Within SevenNet-l3i5 (machine-learned potential), CMoNTa [P3m1] is found to have a volume of the conventional unit cell of 44.29 Å³ and a number of atoms in the cell of 4.
Within PBE+U, Cu$_{3}$Mn$_{4}$O$_{12}$Tm [Im-3] is found to have a unit cell volume (40 atoms) of 405.2 Å³.
Co2WGe2 [I4/mmm] was studied in r²SCAN, where its volume of the unit cell equals 132.6 Å³ and its number of formula units Z equals 2.
Within GGA-PBEsol, zinc-blende CdSe [F-43m] is found to have a cell volume V of 226.3 Å³, a number of formula units Z of 4 and a volume per atom of 28.29 Å³.